First-principles data

Ru7 V3 [Immm, no. 71] was studied in DFT (r2SCAN), where its σ_abs/V for a small spherical nanoparticle in water at λ = 400–700 nm equals 5.9 μm²/μm³ and its σ_abs/V for a small spherical nanoparticle in water at λ = 700–1350 nm equals 2.1 μm²/μm³.
Cd2 F9 K3 Pb1 [P-3m1, no. 164] was studied in DFT (r2SCAN), where its electron band mass equals 0.54 m0.